{"formula": "ScGa2AlN4", "sg": "P-42m, #111", "xc": "DFT (PBEsol)", "hole conductivity effective mass (directional harmonic mean) [m_0]": 1.616, "arithmetic mean of the Voigt and Reuss shear moduli [GPa]": 74.31, "E_VRH [GPa]": 195.5, "elastic stiffness c11 [GPa]": 238.1, "elastic stiffness c12 [GPa]": 149.9}